Calculated properties

| Crystal | Symmetry | Case | experiment | Functional | Remark | Result |
|---|---|---|---|---|---|---|
| MgP2 | Pna21, #33 | - | - | DFT (r2SCAN) | - | high-frequency edge of the phonon DOS 471 1/cm; average phonon wavenumber 272 1/cm; Debye temperature from the first moment of the phonon density of states 522 K; width of the widest forbidden frequency range between phonon bands 40 1/cm; vibrational zero-point energy 50.6 meV per atom; c_v at 298 K 0.737 J g⁻¹ K⁻¹ |
| Pb3ZrTi2O9 | Pmm2, #25 | Al at the Ti position | - | r²SCAN, against HSE06's band edges | - | acceptor energy level E_A measured from the top of the valence band 0.17 eV; deepest defect level measured from the nearest band edge 0.17 eV; peak emission energy E_em of the defect 2.55 eV; classical energy barrier to non-radiative capture at the defect 2.47 eV |
| TlTbCdCl6 | P-31c, #163 | - | - | r²SCAN+rVV10 | - | ΔE_f -1.94 eV atom⁻¹ |
| BaSb2Xe5F22 | Fmmm, #69 | - | - | DFT (r2SCAN) | - | low-frequency dielectric constant 5.8 |
| CuSn2As3 | Cc | (010) surface | - | RPBE | on (010), C next to As, O to As and Sn | RPBE energy barrier for dissociative chemisorption of CO2(g) 1.964 eV; dissociative chemisorption energy of CO2 with fragments on neighbouring sites at the RPBE level 1.75 eV; RPBE transition-state energy for CO2 dissociation 1.96 eV |
| Zr2Cr2Ge2C | C2/m | - | - | DFT (r2SCAN) | - | bulk resistivity times mean free path along the axis where the product is largest 23.6 ×10⁻¹⁶ Ω m² |
| Y3Zn | P4/mmm | - | - | DFT (r2SCAN) | - | density of states within about 0.4 eV of the Fermi energy 1.204 states/eV per atom |
| Y3BiO3 | C2/m, #12 | F at the O position, Wyckoff position 4i (0.31, 0, 0.59), at the chemical potential limit that most favours the defect | - | r²SCAN with HSE06 band edges | further charges may be stable | defect formation energy at the valence band maximum (q = +1) 0.38 eV; defect formation energy at the valence band maximum (q = -1) 0.81 eV |
| BaAg8S5 | P21/m | - | - | DFT (r2SCAN) | - | elastic constant C11 67.0 GPa; elastic constant C12 47.1 GPa; elastic constant C13 40.2 GPa; elastic constant C22 74.6 GPa; elastic constant C23 43.2 GPa; elastic constant C33 70.4 GPa |
| ScAsSeTe2 | R-3m, #166 | - | - | r²SCAN+D3(BJ) | - | atomic volume 26.8 Å3/atom |
| sudburyite (PdSb) | P63/mmc, #194 | - | band gap = 0 eV (B8_1, a metal, no gap) | DFT (r2SCAN) | - | calculated electronic band gap E_g with SOC included 0.00 eV |
| Rh2SiSb | P21/m | - | - | DFT (r2SCAN) | - | modulus of rigidity 78.2 GPa; Young's modulus 203 GPa; Poisson's coefficient ν 0.30; mass density 9.01 g/cm³; bulk modulus (K) 168 GPa; universal anisotropic index 0.49 |